Computed values

BEEF-vdW predicts that Sb2Se2BrCl in Cm has a unit cell volume of 776.5 Å³ and a number of formula units Z of 4.
rVV10 gives MgO4Sn3 in #38 a unit cell volume of 295.8 Å³ and a number of formula units Z of 2.
r2SCAN gives CTeTi6 in #166 a unit cell volume (hexagonal axes) of 392.9 Å³ and a number of formula units Z of 3.
PBEsol+D3(BJ) predicts that HMgNSr in #160 has a unit cell volume (hexagonal axes, 12 atoms) of 171.3 Å³ and a volume per atom of 14.28 Å³.
PET-OMat-S (machine-learned potential) gives V2CSn MAX phase in P63/mmc a unit cell volume of 108.7 Å³ and a number of formula units Z of 2.
PBE gives TaTi in Pm-3m a unit cell volume of 35.00 Å³ and a number of atoms in the cell of 2.
PET-OMat-S (machine-learned potential) gives CP2Ta3 in #155 a unit cell volume (hexagonal axes, Z = 3) of 263.1 Å³.
r²SCAN+rVV10 predicts that TlSn2Br5 in I4/mcm has a unit cell volume (32 atoms) of 979.5 Å³.
HSE06 predicts that BiCaIS2 in #12 has a unit cell volume (Z = 4) of 589.4 Å³ and a volume per atom of 29.47 Å³.
MACE-MPA-0 (machine-learned potential) gives BiHf2LiO6 in #121 a unit cell volume of 265.7 Å³ and a number of atoms in the cell of 20.
r2SCAN predicts that antifluorite Li2Te in Fm-3m has a unit cell volume (Z = 4) of 277.8 Å³ and a volume per atom of 23.15 Å³.
PBEsol, at 300 K with vibrations, on the crystal relaxed again in that gives theta-CFe3 a unit cell volume of 145.4 Å³, a number of formula units Z of 4 and a volume per atom of 9.090 Å³.
r²SCAN+rVV10 predicts that 3R-CNb2S2 has a unit cell volume (hexagonal axes, 15 atoms) of 238.4 Å³ and a volume per atom of 15.89 Å³.
r²SCAN+rVV10 predicts that CF2Sc2 in #166 has a unit cell volume (hexagonal axes) of 212.4 Å³, a number of formula units Z of 3 and a volume per atom of 14.16 Å³.
MACE-MPA-0 (machine-learned potential) predicts that CoO in #36 (remark: doubtful: it relaxed to a cell whose proportions differ from the given one's by over 8%) has a unit cell volume of 99.54 Å³ and a number of formula units Z of 4.
PBEsol gives GaN2Y in #156 a unit cell volume of 58.46 Å³ and a number of atoms in the cell of 4.
r²SCAN+rVV10 gives LuNiGa2S5 in Pc a unit cell volume of 367.0 Å³ and a number of formula units Z of 2.
r²SCAN+SOC gives Hf4CN in I-4m2 a unit cell volume of 191.9 Å³ and a number of formula units Z of 2.
r²SCAN+rVV10 predicts that Rb2LiSbCl6 in Fm-3m has a unit cell volume (40 atoms) of 1088 Å³.
PBE predicts that ordered Ga0.2Al0.8Sb in #160 has a unit cell volume (hexagonal axes) of 906.3 Å³ and a number of atoms in the cell of 30.
PBE+D3 predicts that B2 RhSc has a unit cell volume of 32.38 Å³ and a number of formula units Z of 1.
SevenNet-l3i5+D3(BJ) (machine-learned potential) gives AuGaSeTe in #24 a unit cell volume (16 atoms) of 440.1 Å³.
r2SCAN gives Ca2LaYNi8 in R3m a unit cell volume (hexagonal axes) of 550.4 Å³, a number of atoms in the cell of 36 and a volume per atom of 15.29 Å³.
r2SCAN predicts that CuP2SbTi2 in #25 has a unit cell volume (6 atoms) of 96.84 Å³ and a volume per atom of 16.14 Å³.
PBEsol predicts that As2Ru2Sr in #139 has a unit cell volume of 190.9 Å³, a number of formula units Z of 2 and a volume per atom of 19.09 Å³.
SevenNet-0 (machine-learned potential) gives Cr2MnP3 in P-3m1 (remark: doubtful: it relaxed to a cell whose proportions differ from the given one's by over 8%) a unit cell volume (12 atoms) of 144.7 Å³ and a volume per atom of 12.06 Å³.
RPBE gives CrB-type ScSi in Cmcm a unit cell volume of 147.9 Å³ and a number of formula units Z of 4.
HSE06 gives In6Ga2N in Fm-3m a unit cell volume (Z = 4) of 828.0 Å³.
MACE-MPA-0 (machine-learned potential) predicts that VMoSiGe3 in Cm has a unit cell volume of 352.2 Å³, a number of formula units Z of 4 and a volume per atom of 14.68 Å³.
r2SCAN predicts that Ag3Br2I in #71 has a unit cell volume of 308.5 Å³ and a number of atoms in the cell of 12.
PBEsol gives half-Heusler BiLuNi in #216 a unit cell volume of 251.4 Å³ and a number of formula units Z of 4.
rev-vdW-DF2 gives NSrZn in #129 a unit cell volume of 110.9 Å³ and a number of formula units Z of 2.